Simulation summary

compound; symmetry; theory; volume of the conventional unit cell [Å³]; number of formula units Z
TaWMo intermetallic; Amm2; hybrid DFT (HSE06); 195.3; 4